First-principles data

When orthorhombic Mn7O6F2 in Imm2 is calculated with r2SCAN+U, the maximum local magnetic moment is 4.18 μB, the magnetic polarization J is 0.29 T and the min(E_non-FM) − EFM is -116 meV per magnetic atom.

We ran DFT-PBE on KZrS2 in P63/mmc and found that its calculated density is 3.58 g/cm3, its energy above the convex hull of competing phases is 29 meV per atom, its E_coh is 4.81 eV/atom and its DOS at EF is 0.53 per eV per atom.

When orthorhombic CuPt3O6 in Cmmm is calculated with HSE06+D3, the maximum local magnetic moment is 0.78 μB, the magnetic polarization J is 0.11 T and the min(E_non-FM) − EFM is -1 meV per magnetic atom.

When δ′-LiAl3 in Pm-3m is calculated with PET-OMAD-S (machine-learned potential), the Voigt–Reuss–Hill shear modulus is 41.89 GPa, the E_Hill is 101.8 GPa, the elastic stiffness c11 is 113.9 GPa, the elastic stiffness c12 is 32.54 GPa, the elastic stiffness c44 is 42.73 GPa and the ν_VRH is 0.215.

When monoclinic NaTaMoO6 in Cm is calculated with r2SCAN+rVV10, the E_form is -2.50 eV/atom.

We ran PBEsol+DMFT at 600 K on AlCrO3 in C2/m (double counting: following, kelvin: 600) and found that its magnetic-ion contribution to the states at the poorer edge of the DMFT gap (0 if there is no gap or a wide band sets it) is 82 % and its DMFT average long-lived local moment per Cr atom is 2.9 μB.

We ran DFT-r2SCAN on tetragonal CdFeMo2O8 in I-4 and found that its computed bandgap energy is 0.40 eV.

When tetragonal Rb2NaIO5 in I4mm is calculated with DFT-PBE, the calculated density is 3.93 g/cm3, the energy above the convex hull of competing phases is 48 meV per atom and the E_coh is 3.23 eV/atom.